At the HSE06 + SOC level, defect chalcopyrite mercury gallium telluride (I$\bar{4}$) shows an equilibrium electron-hole pair density of the undoped crystal at 600 K of 9.5e+13 per cm³ and an equilibrium electron-hole pair density of the undoped crystal at 900 K of 1.4e+16 per cm³.

At the HSE06 + SOC level, niobium oxytriiodide (C2) shows an equilibrium electron-hole pair density of the undoped crystal at 900 K of 7.7e+16 per cm³.

At the r2SCAN + SOC level, 1T-tin diselenide (P$\bar{3}$m1) (remark: The undoped crystal's own electrons and holes change the coefficient by 10 μV/K or more up to 10¹⁸ per cm³ at 600 K and up to 10¹⁹ at 900 K, and the second set's often at heavier doping and lower temperature too. Those values, of which some even have their sign reversed, hang on the gap, and on giving electrons and holes the same relaxation time. r2SCAN usually makes a gap too narrow. HSE06 gives these bands a gap of 1.21 eV) shows an equilibrium electron-hole pair density of the undoped crystal at 600 K of 5.7e+16 per cm³ and an equilibrium electron-hole pair density of the undoped crystal at 900 K of 1.8e+18 per cm³.

According to HSE06 + SOC, Rb2PtAs2 (Cmcm) has an equilibrium electron-hole pair density of the undoped crystal at 600 K of 4.8e+15 per cm³ and an equilibrium electron-hole pair density of the undoped crystal at 900 K of 3.2e+17 per cm³.

According to HSE06 + SOC, the magnesium cadmium tin arsenide MgCdSn$_{2}$As$_{4}$ (I$\bar{4}$) has an equilibrium electron-hole pair density of the undoped crystal at 600 K of 3.1e+15 per cm³ and an equilibrium electron-hole pair density of the undoped crystal at 900 K of 9.1e+16 per cm³.

At the r2SCAN + SOC level, Ba$_{2}$SrCaSb$_{2}$O (Immm) (remark: The undoped crystal's own electrons and holes change the coefficient by 10 μV/K or more up to 10¹⁹ per cm³ at 900 K, and the second set's often at heavier doping and lower temperature too. Those values hang on the gap, and on giving electrons and holes the same relaxation time. r2SCAN usually makes a gap too narrow. HSE06 gives these bands a gap of 0.76 eV) shows an equilibrium electron-hole pair density of the undoped crystal at 300 K of 1e+14 per cm³, an equilibrium electron-hole pair density of the undoped crystal at 600 K of 7.2e+16 per cm³ and an equilibrium electron-hole pair density of the undoped crystal at 900 K of 9e+17 per cm³.

At the r2SCAN + SOC level, half-Heusler HoPtBi (remark: The undoped crystal's own electrons and holes change the coefficient by 10 μV/K or more up to 10¹⁹ per cm³ at 300 K, up to 10²⁰ at 600 K and up to 10²⁰ at 900 K, and the second set's often at heavier doping and lower temperature too. Those values, of which some even have their sign reversed, hang on the overlap, and on giving electrons and holes the same relaxation time. In the DFT code and without spin-orbit coupling, HSE06 gives these bands no gap) shows an equilibrium electron-hole pair density of the undoped crystal at 300 K of 1.8e+19 per cm³, an equilibrium electron-hole pair density of the undoped crystal at 600 K of 3.5e+19 per cm³ and an equilibrium electron-hole pair density of the undoped crystal at 900 K of 6.1e+19 per cm³.

At the HSE06 + SOC level, Al$_{5}$C$_{3}$N (P6$_{3}$mc) shows an equilibrium electron-hole pair density of the undoped crystal at 900 K of 8.7e+15 per cm³.